DFT results

## fluorite-type cobalt disilicide
GGA-PBE results
cell volume V: 154.0 Å³
number of formula units Z: 4
volume per atom: 12.83 Å³

## SrS2 (space group I4/mmm)
GGA-PBEsol results
unit cell volume (6 atoms): 151.1 Å³

## alpha-cristobalite SiO2 (space group P41212)
r²SCAN-L results
unit cell volume (Z = 4): 166.3 Å³

## NaCl-type tin arsenide
MACE-MPA-0 (machine-learned potential) results
volume of the unit cell (Z = 4): 191.2 Å³

## Mn2Fe2Co10NiPd (space group I4/mmm)
PET-OMat-S (machine-learned potential) results
unit-cell volume (Z = 2): 363.3 Å³

## tetragonal niobium nitride (space group I4_1md, No. 109)
r²SCAN results
cell volume V (8 atoms): 86.96 Å³
volume per atom: 10.87 Å³

## tetragonal FeCrNb2 (space group P4/mmm, No. 123)
GGA-PBE results
unit-cell volume: 58.26 Å³
number of formula units Z: 1

## monoclinic Y6GeBi2Te3 (space group C2/m, No. 12)
r²SCAN+rVV10 results
volume of the conventional unit cell (Z = 2): 702.0 Å³
volume per atom: 29.25 Å³

## hexagonal In2Au3Ag3 (space group P-6m2, No. 187)
r²SCAN results
conventional cell volume: 147.3 Å³
number of formula units Z: 1

## CsUTaO6 (space group Imma)
r²SCAN results
cell volume V (36 atoms): 630.0 Å³

## monoclinic PtZnY2O6 (space group C2/m, No. 12)
HSE results
unit cell volume (20 atoms): 237.3 Å³
volume per atom: 11.87 Å³

## LiScSSe (space group P3m1)
mBEEF results
cell volume (Z = 1): 83.53 Å³
volume per atom: 20.88 Å³

## tetragonal rubidium hexabromostannate (space group I4/m, No. 87)
r²SCAN results
unit cell volume: 623.5 Å³
number of atoms in the cell: 18

## orthorhombic VPtO4 (space group Cmmm, No. 65)
r²SCAN+U results
volume of the unit cell (12 atoms): 124.3 Å³

## trigonal chromium sulfide chloride (space group P-31m, No. 162)
r²SCAN+rVV10 results
unit-cell volume (Z = 6): 337.7 Å³

## monoclinic ordered Sn0.1Si0.3Ge0.6 (space group Cm, No. 8)
GGA-PBEsol results
cell volume: 458.6 Å³
number of atoms in the cell: 20